First-principles data

Crystal & Symmetry & Method & Remark & Total magnetic moment [μB per formula unit] \\
\hline
Co1 Ge2 Mn1 Sc1 & No. 22 & HSE06 & another spin order may be lower & 5.50 \\
Co2Mo5N8 & P2/c & r²SCAN & - & 0.00 \\
Na2PdTiO4 & I4/mmm & r²SCAN+U & the magnetic order is undecided & 0.27 \\
Lu2O2Se & P63/mmc & rev-vdW-DF2 & - & 0.00 \\